Formula & Symmetry & Method & Remark & Result \\
\hline
BaCu2GeS4 & P3121 & r2SCAN meta-GGA & - & unit cell volume (24 atoms) 523.0 Å³ \\
Ba$_2$YS$_3$ & P$\bar{3}$m1 & DFT-LDA & - & volume of the conventional unit cell 157.8 Å³; number of atoms in the cell 6 \\
Fe6PdNi & P4/mmm & EAM (force field) & doubtful: it relaxed to a cell whose proportions differ from the given one's by over 8% & cell volume V 95.95 Å³; number of formula units Z 1 \\
CuZn$_5$ & R32 & HSE06 hybrid DFT & - & volume of the conventional unit cell (hexagonal axes, Z = 3) 253.4 Å³; volume per atom 14.08 Å³ \\